| crystal | space group | method | result |
|---|---|---|---|
| YF3 | P-3m1 | PET-OMat-S+D3(BJ) (machine-learned potential) | conventional cell volume (4 atoms) 58.89 Å³ |
| NiGaP | F-43m | AM05 | conventional cell volume (12 atoms) 165.0 Å³; volume per atom 13.75 Å³ |
| Ba4SeS7 | P1 | LDA | conventional cell volume 332.8 Å³; number of atoms in the cell 12 |
| orthorhombic CeP6N12H4 | Fmm2, no. 42 | r2SCAN | conventional cell volume 992.7 Å³; number of atoms in the cell 92; volume per atom 10.79 Å³ |
| RbNaZn2Bi2 | P-3m1 | r2SCAN | conventional cell volume 187.7 Å³; number of formula units Z 1 |
| tetragonal AgAuCl2 | P4122, no. 91 | r2SCAN+rVV10 | conventional cell volume (16 atoms) 393.3 Å³ |
| cubic Ni2VGa | Fm-3m, no. 225 | r2SCAN | conventional cell volume 189.3 Å³; number of atoms in the cell 16 |
| LaAu2Zn2 | I4/mmm | PBEsol | conventional cell volume 202.6 Å³; number of formula units Z 2 |
| orthorhombic SrScSn | Pnma, no. 62 | r2SCAN | conventional cell volume (Z = 4) 371.9 Å³ |
| tetragonal LiCuInAlTe4 | I-4, no. 82 | HSE12 | conventional cell volume 480.2 Å³; number of formula units Z 2 |
| tetragonal La2Y2Ge2O | I4/mmm, no. 139 | r2SCAN+D3(BJ)-ATM | conventional cell volume 338.3 Å³; number of atoms in the cell 14 |
| cubic TiAgCu4 | F-43m, no. 216 | r2SCAN | conventional cell volume 315.8 Å³; number of formula units Z 4 |
| trigonal HfWSi | P3m1, no. 156 | PBE | conventional cell volume (3 atoms) 53.83 Å³ |
| Co5Ga4Al | P4/mmm | r2SCAN | conventional cell volume 114.5 Å³; number of atoms in the cell 10; volume per atom 11.45 Å³ |
| B2 VRu | Pm-3m | MS1 | conventional cell volume (2 atoms) 26.72 Å³ |
| fcc Mg | - | r2SCAN | conventional cell volume (4 atoms) 90.92 Å³ |
| hcp Li | - | CHGNet 0.3.0 (machine-learned potential) | conventional cell volume (2 atoms) 41.21 Å³ |
| tetragonal SrCo2PAs | I4mm, no. 107 | MACE-MPA-0 (machine-learned potential) | conventional cell volume 174.9 Å³; number of atoms in the cell 10 |
| monoclinic Rb2Ac2ZnTe5 | C2/m, no. 12 | r2SCAN+rVV10 | conventional cell volume (40 atoms) 1627 Å³; volume per atom 40.67 Å³ |
| trigonal MoReS2Se2 | P3m1, no. 156 | rev-vdW-DF2 | conventional cell volume 113.0 Å³; number of formula units Z 1; volume per atom 18.84 Å³ |
| LiLaPaN3 | Cmcm | r2SCAN | conventional cell volume (Z = 4) 345.4 Å³ |
| Ca6Rh | R-3 | r2SCAN+rVV10 | conventional cell volume (hexagonal axes, 21 atoms) 787.9 Å³; volume per atom 37.52 Å³ |
| trigonal TiAlSi | P3212, no. 153 | PET-OMat-S (machine-learned potential) | conventional cell volume (9 atoms) 138.2 Å³ |
| orthorhombic Ta4V2Ge5 | Ibam, no. 72 | PBEsol | conventional cell volume (44 atoms) 668.1 Å³ |